Calculated properties

Within r²SCAN, α-titanium aluminium carbide 312 is found to have an elongation of the Wulff shape of 1.06, an ECS flatness of 1, a Wulff area ratio A_{hkl}/A_total for the dominant form of 41 %, an average surface energy γ_avg of the Wulff particle of 2.26 J m⁻², a 5 nm particle formation energy of -0.648 eV per atom and a sphericity of the equilibrium crystal shape of 0.91.